DFT results

PET-MAD-S 1.6+D3(BJ) (machine-learned potential) predicts that InS3Si (P-31m) (-0.5% (0001) biaxial strain) (remark: without LO-TO splitting) has a top optical phonon of 610 cm⁻¹.
r²SCAN gives ordered AgIn0.5Ga0.5Te2 (I-4) (8 GPa) (remark: without LO-TO splitting) a top optical phonon of 238 cm⁻¹.
r2SCAN+U gives F8Mn3Zn (C222) (remark: without LO-TO splitting) a top optical phonon of 461 cm⁻¹.
PET-OMat-S (machine-learned potential) predicts that GeSi4C (Imm2) (remark: without LO-TO splitting) has a top optical phonon of 573 cm⁻¹.
PBEsol gives Sn6STe5 (P-3m1) (-1.5% biaxial strain in the (10-10) plane) (remark: without LO-TO splitting) a top optical phonon of 187 cm⁻¹.
PBEsol+D3(BJ) gives H2INa (P21/m) (remark: without LO-TO splitting) a top optical phonon of 3970 cm⁻¹.
r²SCAN predicts that Li2AgSbS4 (I-42m) (remark: without LO-TO splitting) has a top optical phonon of 380 cm⁻¹.
HISS gives HfNi2Si2 (I4/mmm) (remark: without LO-TO splitting) a top optical phonon of 508 cm⁻¹.